Simulation summary

LaZn2Sb2 in P-3m1, trigonal was studied in r2SCAN+rVV10, where its absolute value of eQV_zz/h at the zinc nucleus equals 0.187 MHz, its highest Zn NQR frequency equals 0.056 MHz, its EFG Vzz (Sb) equals -10.9 ×10²¹ V/m², its quadrupole asymmetry parameter for antimony equals 0.00, its absolute value of eQV_zz/h at the antimony nucleus equals 143 MHz and its highest Sb NQR frequency equals 43.0 MHz.
SrGeIrO5 in C2/c was studied in r2SCAN meta-GGA, where its absolute value of eQV_zz/h at the germanium nucleus equals 10.5 MHz and its highest Ge NQR frequency equals 1.74 MHz.
Within r2SCAN+U, Gd2Mo2O7 in I4_1/a, tetragonal is found to have an absolute value of eQV_zz/h at the molybdenum nucleus of 6.06 MHz and a highest Mo NQR frequency of 1.71 MHz.
Cs3ICl2 in P-3m1 was studied in r2SCAN+rVV10, where its absolute value of eQV_zz/h at the chlorine nucleus equals 0.640 MHz and its highest Cl NQR frequency equals 0.320 MHz.
LaMgZn in Pmma was studied in r2SCAN meta-GGA, where its absolute value of eQV_zz/h at the magnesium nucleus equals 6.76 MHz, its highest Mg NQR frequency equals 2.02 MHz, its EFG Vzz (Zn) equals 2.87 ×10²¹ V/m², its quadrupole asymmetry parameter for zinc equals 0.46, its absolute value of eQV_zz/h at the zinc nucleus equals 8.47 MHz and its highest Zn NQR frequency equals 2.45 MHz.
Within r2SCAN+U+rVV10, BiMnCl6 in C2, monoclinic is found to have an absolute value of eQV_zz/h at the manganese nucleus of 37.6 MHz and a highest Mn NQR frequency of 11.3 MHz.
C6H9ClN2O6S in P2_1, monoclinic was studied in r2SCAN+rVV10, where its absolute value of eQV_zz/h at the chlorine nucleus equals 1.26 MHz and its highest Cl NQR frequency equals 0.642 MHz.
Within r2SCAN meta-GGA, LiPuOTe in P4/nmm is found to have an absolute value of eQV_zz/h at the oxygen nucleus of 0.654 MHz, a highest O NQR frequency of 0.195 MHz, an EFG Vzz (Te) of 3.26 ×10²¹ V/m² and a quadrupole asymmetry parameter for tellurium of 0.18.
Within r2SCAN meta-GGA, RbAu4Ga4 in I4/m, tetragonal is found to have an absolute value of eQV_zz/h at the gallium nucleus of 19.2 MHz and a highest Ga NQR frequency of 10.1 MHz.
RbNa2PSe4 in P-42_1c, tetragonal was studied in r2SCAN+rVV10, where its absolute value of eQV_zz/h at the sodium nucleus equals 2.38 MHz, its highest Na NQR frequency equals 1.20 MHz, its EFG Vzz (P) equals 0.197 ×10²¹ V/m², its quadrupole asymmetry parameter for phosphorus equals 0.00, its EFG Vzz (Se) equals 48.6 ×10²¹ V/m² and its quadrupole asymmetry parameter for selenium equals 0.06.
Within r2SCAN meta-GGA, BaNiSi2 in R-3m, rhombohedral is found to have an absolute value of eQV_zz/h at the nickel nucleus of 4.29 MHz, a highest Ni NQR frequency of 2.15 MHz, an EFG Vzz (Si) of 0.05 ×10²¹ V/m² and a quadrupole asymmetry parameter for silicon of 0.00.
Ba2CuIn7 in P-4m2, tetragonal was studied in r2SCAN meta-GGA, where its absolute value of eQV_zz/h at the copper nucleus equals 9.28 MHz and its highest Cu NQR frequency equals 4.64 MHz.